At the r2SCAN+rVV10 level, Rb2Th2S5 (space group Cmce) (at 600 K) shows a κL of 0.92 W/m-K, an isotopically pure κph of 0.92 W/m-K, a phonon thermal conductivity κph in grains of size 100 nm of 0.80 W/m-K, a thermal diffusivity of the lattice of 0.62 mm²/s, a CV per unit volume of 1.49 MJ/(m³ K) and a heat-capacity-weighted relative anharmonic linewidth (% of phonon frequency) of 7.6.

At the DFT (r2SCAN) level, TbNbRu2 (space group P4/mmm, #123) shows a bulk modulus B0 of 169 GPa.

At the hybrid DFT (HSE06) level, holes in Tm2Si2O7 (space group C2/m) shows a maximum power factor per unit relaxation time (PF/τ) at 300 K of 13 ×10¹⁰ W/(m K² s), a maximum power factor per unit relaxation time (PF/τ) at 600 K of 24 ×10¹⁰ W/(m K² s) and a maximum power factor per unit relaxation time (PF/τ) at 900 K of 27 ×10¹⁰ W/(m K² s).

According to DFT (r2SCAN), ScHfRuIr (space group F-43m, #216) has a shear modulus μ of 98.5 GPa, an E of 253 GPa, a Poisson coefficient of 0.28, a mass density of 12.8 g/cc, a bulk modulus of 195 GPa and an elastic anisotropy index Aᵁ of 0.07.

At the DFT (r2SCAN) level, TiV3B4 (space group Cm, #8) shows a mass density of 5.415 g/cc, a mean nearest-neighbour distance of 2.019 angstrom, a lattice parameter a of 6.157 angstrom, a unit-cell parameter b of 5.967 angstrom, a c-axis length of 4.353 angstrom and a conventional unit-cell parameter β of 110.7 degrees.

At the hybrid DFT (HSE06) level, Ti_i in TiSn3O8 (space group Immm, #71) shows a ZPL (h⁺ capture at q = +3) of 2.29 eV, a Franck–Condon shift for hole capture at charge +3 of 1.19 eV, an average phonon energy for hole capture in charge state +3 of 74 meV, a lower-bound estimate of the Huang–Rhys parameter S for hole trapping in charge state +3 of 16.2, a classical activation energy for non-radiative capture of a hole by the defect with charge +3 of 0.26 eV and a vertical emission energy for radiative hole capture by the +3 state of 1.10 eV.

At the r2SCAN+rVV10 level, K3PaPu2S6 (space group C2/m, #12) shows a calculated band gap Eg of the nonmetallic spin channel of 3.43 eV.

At the hybrid DFT (HSE06) level, CsNpVCl6 (space group P312) shows a calculated E_gap of 3.78 eV.

At the r2SCAN with spin–orbit coupling level, SrYAgSe2S (space group Cmcm) shows a valence-band ΔSO of 0.18 eV, an energy separation of the spin-split valence bands of 0.00 meV, a valence-band spin-splitting constant of 0.00 eV Å, a spin splitting of the conduction band of 0.00 meV and a linear spin-splitting coefficient of the conduction band of 0.00 eV Å.

At the r2SCAN+rVV10 level, the (100) surface of K9Fe2S7 (space group P213) (ending in K over KS) shows a m_loc of the uppermost Fe sites of 3.63 μ_B.

At the DFT (r2SCAN) level, RaSrSi (space group Pnma) shows a Sr–Si nearest-neighbor distance of 3.26 angstrom and a Ra–Si nearest-neighbor distance of 3.48 angstrom.

At the DFT (r2SCAN) level, CaBiO3 (space group P21/c, #14) shows a bulk modulus B0 of 124 GPa.